r²SCAN gives CaCuScTe₂Se [Cmcm] a V_zz(Te) of 9.32 ×10²¹ V/m², a quadrupole asymmetry parameter for tellurium of 0.03, a V_zz(Se) of 5.86 ×10²¹ V/m² and a quadrupole asymmetry parameter for selenium of 0.63. r²SCAN gives NiRu₄P₃ [P6₃mc] a V_zz(Ni) of 1.65 ×10²¹ V/m², a quadrupole asymmetry parameter for nickel of 0.00, an absolute value of the nuclear quadrupole coupling constant of nickel of 6.46 MHz and a highest NQR transition frequency for Ni of 3.23 MHz. r²SCAN predicts that calcium metaborate(II) has a V_zz(Ca) of -2.04 ×10²¹ V/m², a quadrupole asymmetry parameter for calcium of 0.23, an absolute value of the nuclear quadrupole coupling constant of calcium of 2.01 MHz and a highest NQR transition frequency for Ca of 0.429 MHz. r²SCAN predicts that Ta₃GaB₂ [P6₃/mmc] has a V_zz(Ga) of -12.9 ×10²¹ V/m², a quadrupole asymmetry parameter for gallium of 0.00, an absolute value of the nuclear quadrupole coupling constant of gallium of 53.4 MHz, a highest NQR transition frequency for Ga of 26.7 MHz, a V_zz(B) of 0.22 ×10²¹ V/m² and a quadrupole asymmetry parameter for boron of 0.00. r²SCAN+rVV10 predicts that TlAgZrSe3 [P21/m] has a V_zz(Tl) of 4.71 ×10²¹ V/m², a quadrupole asymmetry parameter for thallium of 0.93, a V_zz(Ag) of -1.30 ×10²¹ V/m², a quadrupole asymmetry parameter for silver of 0.65, a V_zz(Zr) of -3.96 ×10²¹ V/m² and a quadrupole asymmetry parameter for zirconium of 0.60. r²SCAN+rVV10 gives KLiThS₃ [Cmcm] a V_zz(K) of 0.141 ×10²¹ V/m², a quadrupole asymmetry parameter for potassium of 0.41, an absolute value of the nuclear quadrupole coupling constant of potassium of 0.205 MHz, a highest NQR transition frequency for K of 0.105 MHz, a V_zz(Li) of -0.053 ×10²¹ V/m² and a quadrupole asymmetry parameter for lithium of 0.72. r²SCAN+rVV10 gives La₂PdTe [Cmcm] a V_zz(Pd) of -6.53 ×10²¹ V/m², a quadrupole asymmetry parameter for palladium of 0.42, an absolute value of the nuclear quadrupole coupling constant of palladium of 104 MHz, a highest NQR transition frequency for Pd of 30.3 MHz, a V_zz(Te) of -2.25 ×10²¹ V/m² and a quadrupole asymmetry parameter for tellurium of 0.99. r²SCAN predicts that Pd₆ScO₈ [Fm-3m] has a V_zz(Sc) of 0.00 ×10²¹ V/m², a V_zz(O) of -8.40 ×10²¹ V/m², a quadrupole asymmetry parameter for oxygen of 0.00, an absolute value of the nuclear quadrupole coupling constant of oxygen of 5.20 MHz and a highest NQR transition frequency for O of 1.56 MHz. r²SCAN predicts that GaRhS₃ [Pnma] has a V_zz(Ga) of 2.07 ×10²¹ V/m², a quadrupole asymmetry parameter for gallium of 0.75, an absolute value of the nuclear quadrupole coupling constant of gallium of 8.58 MHz, a highest NQR transition frequency for Ga of 4.68 MHz, a V_zz(Rh) of 2.55 ×10²¹ V/m² and a quadrupole asymmetry parameter for rhodium of 0.13. r²SCAN gives BaCuCrSe₃ [P2₁/m] a V_zz(Ba) of -5.73 ×10²¹ V/m², a quadrupole asymmetry parameter for barium of 0.05, an absolute value of the nuclear quadrupole coupling constant of barium of 32.7 MHz, a highest NQR transition frequency for Ba of 16.4 MHz, a V_zz(Cu) of -0.94 ×10²¹ V/m² and a quadrupole asymmetry parameter for copper of 0.85. r²SCAN predicts that Cs₃As₂F₉ [P-3m1] has a V_zz(As) of -14.2 ×10²¹ V/m², a quadrupole asymmetry parameter for arsenic of 0.00, an absolute value of the nuclear quadrupole coupling constant of arsenic of 107 MHz and a highest NQR transition frequency for As of 53.3 MHz. r²SCAN gives BaHfWN₄ [P2₁/m] a V_zz(Ba) of -22.9 ×10²¹ V/m², a quadrupole asymmetry parameter for barium of 0.02, an absolute value of the nuclear quadrupole coupling constant of barium of 131 MHz, a highest NQR transition frequency for Ba of 65.3 MHz, a V_zz(Hf) of -21.8 ×10²¹ V/m² and a quadrupole asymmetry parameter for hafnium of 0.09. r²SCAN+rVV10 predicts that Rb₃K₃SrI₈ [R-3m] has a V_zz(Rb) of -1.25 ×10²¹ V/m², a quadrupole asymmetry parameter for rubidium of 0.56, an absolute value of the nuclear quadrupole coupling constant of rubidium of 4.03 MHz, a highest NQR transition frequency for Rb of 2.12 MHz, a V_zz(K) of 0.36 ×10²¹ V/m² and a quadrupole asymmetry parameter for potassium of 0.52. r²SCAN predicts that La₄Ni₃Rh [Pmm2] has a V_zz(Rh) of 3.87 ×10²¹ V/m² and a quadrupole asymmetry parameter for rhodium of 0.27. r²SCAN+rVV10 predicts that C₇H₅BrO₃ [P-1] has a V_zz(Br) of 73.8 ×10²¹ V/m², a quadrupole asymmetry parameter for bromine of 0.06, an absolute value of the nuclear quadrupole coupling constant of bromine of 551 MHz and a highest NQR transition frequency for Br of 276 MHz. r²SCAN+rVV10 predicts that CsPbCdCl5 [C2/c] has a V_zz(Cs) of 6.67 ×10²¹ V/m², a quadrupole asymmetry parameter for cesium of 0.06, an absolute value of the nuclear quadrupole coupling constant of cesium of 0.553 MHz, a highest NQR transition frequency for Cs of 0.118 MHz, a V_zz(Pb) of -21.0 ×10²¹ V/m² and a quadrupole asymmetry parameter for lead of 0.19.